Simulation summary

[PET-OMAD-S+D3(BJ) (machine-learned potential)] monoclinic MoSeTe in No. 8, atomically thin sheet, 1L nanosheet: cleavage energy = 0.9 J m⁻²
[PBE+D3] α-SnO in P4/nmm, sheet, 1 layer: cleavage energy = 0.4 J m⁻²
[PET-OMat-S+D3(BJ) (machine-learned potential)] In4TeSe2S in Pm, sheet, 2 layers: cleavage energy = 0.3 J m⁻²
[PBE+D3(BJ)] monoclinic HfZrVTe6 in No. 8, atomically thin sheet, 1L nanosheet: cleavage energy = 0.6 J m⁻²
[PBE+D3(BJ)] WMoS4 in Pmma, sheet, 2 layers: cleavage energy = 0.6 J m⁻²
[PBE+D3(BJ)] monoclinic Zr2Se3S3 in No. 6, atomically thin sheet, layer count 2: cleavage energy = 0.4 J m⁻²
[PET-OMat-S+D3(BJ) (machine-learned potential)] monoclinic WMoTe4 in No. 8, atomically thin sheet, layer count 3: cleavage energy = 0.6 J m⁻²
[rev-vdW-DF2] rucklidgeite (PbBi2Te4), atomically thin sheet, 1L nanosheet: cleavage energy = 0.3 J m⁻²
[r2SCAN+rVV10] monoclinic HSnPO3 in No. 9, atomically thin sheet, layer count 2: cleavage energy = 0.4 J m⁻²
[r2SCAN+D3(BJ)] MoTe4Br in P-1, sheet, 1 layer: cleavage energy = 0.3 J m⁻²
[PBE+D3(BJ)] monoclinic BiSbSe2Te in No. 10, atomically thin sheet, layer count 2: cleavage energy = 0.4 J m⁻²
[DFT (LDA)] 2H β-GaSe, atomically thin sheet, layer count 4: cleavage energy = 0.1 J m⁻²